Computed values

Cu2ZnSiTe2S2 [C2], at 300 K; r²SCAN; frequency at which the normalised accumulated lattice thermal conductivity reaches 50%: 36 cm⁻¹; frequency at which the normalised accumulated lattice thermal conductivity reaches 90%: 56 cm⁻¹
Pr2ErIn3Te6 [C2/m]; r2SCAN+rVV10; mean atomic volume: 34.5 A^3/atom
Ca3Ir [Pnma]; r²SCAN; C44: 19.1 GPa; C55: 27.0 GPa; C66: 28.0 GPa
MgTi3C [Pm-3m], on the lattice of MgZr3C; PBEsol+DMFT; largest persistent d-electron local moment in the paramagnet: 0.230 Bohr magnetons; maximum short-time (τ = 0) d-shell moment: 1.687 Bohr magnetons; quasiparticle mass enhancement: 1.314
Sr2ZrGeS5 [Cmc21]; r2SCAN shifted to the HSE06 gap; refractive index n along [100] at λ = 589 nm: 3.15; refractive index for 589 nm light polarised parallel to the b-axis: 3.68; refractive index at 589 nm for light polarized along c: 3.06
Zr2PdBe2 [P4/mbm]; r²SCAN; ρλ figure of merit along the worst transport axis: 34.2 ×10⁻¹⁶ Ω m²
melt-quenched amorphous In-Mg-Ge-O (cation ratio In:Mg:Ge = 66:29:5); r2SCAN+rVV10 (remark: a learned potential made the glass; this method failed its lab check; its conductivities tend to be low); vibrational thermal conductivity at 100 K in the Allen–Feldman model: 0.417 W m-1 K-1; vibrational thermal conductivity at 150 K in the Allen–Feldman model: 0.562 W m-1 K-1; vibrational thermal conductivity at 200 K in the Allen–Feldman model: 0.665 W m-1 K-1; vibrational thermal conductivity at 250 K in the Allen–Feldman model: 0.735 W m-1 K-1; vibrational thermal conductivity at 400 K in the Allen–Feldman model: 0.841 W m-1 K-1; vibrational thermal conductivity at 500 K in the Allen–Feldman model: 0.872 W m-1 K-1
LaMoN3 [R-3], (2-1-13) surface; r²SCAN; surface energy: 0.56 J/m²
melt-quenched amorphous boron-carbon-nitrogen (46 at.% B, 25 at.% C and 29 at.% N, 2.186 g/cc); r2SCAN+rVV10 (remark: a learned potential made the glass); elastic modulus: 217.563 GPa; mean coordination number: 3.213; average bond length: 1.508 Å; formation energy: -0.330 eV per atom; mean normal stress (positive in compression): -1.511 GPa
Mg2FeIrAs2 [P-1]; r²SCAN; mean atomic volume: 16.8 A^3/atom
Ag5Rh2F12 [C2/m]; r²SCAN; C44: 7.1 GPa; C55: 9.8 GPa; C66: 14.3 GPa; C15: 11.1 GPa; C25: 1.3 GPa; C35: -5.1 GPa
Sc6PtGe2Se3 [C2/m]; r²SCAN; number of 4p electrons per germanium atom in filled states: 3.4; centroid of the occupied Ge 4p PDOS (E_F = 0): -1.91 eV; number of 4p electrons per selenium atom in filled states: 4.8; centroid of the occupied Se 4p PDOS (E_F = 0): -4.38 eV